Calculated properties

According to r2SCAN+rVV10 with HSE06 band edges, the lanthanum oxide (0001) (A-type sesquioxide structure)/platinum(001) interface has an n-type barrier height of 2.98 eV. According to DFT (r2SCAN), Co5Ga (C2/m, #12) has a magnetic polarization J of 1.46 T and a DOS spin polarization at E_F of -58 %.